Calculated properties

compound	symmetry	theory	C$_p$ at room temperature (MLIP) [J/(mol K)]
Ca$_2$LaAlO$_5$	P4mm, tetragonal	PET-MAD, quasi-harmonic to first order, at constant pressure (on a structure that the potential relaxed and DFT didn't)	183.6
Pt$_3$In$_7$	Im$\bar{3}$m, cubic	a learned potential, quasi-harmonic to first order, at constant pressure, on a structure that the potential relaxed and DFT didn't	247
LaIr$_6$CuGa$_9$	I4mm, tetragonal	a learned potential, quasi-harmonic to first order, at constant pressure, on a structure that the potential relaxed and DFT didn't	413
NbBO$_4$	I4$_1$/amd, tetragonal	PET-MAD, quasi-harmonic to first order, at constant pressure (on a structure that the potential relaxed and DFT didn't)	92.4